Computed values

crystal; space group; case; method; remark; E_form (EF at midgap) [eV]
monoclinic Ag2Ga2SeS3; C2; silver-on-gallium antisite, in the growth that favours it most; r2SCAN with HSE06 band edges; further charges may be stable; 1.18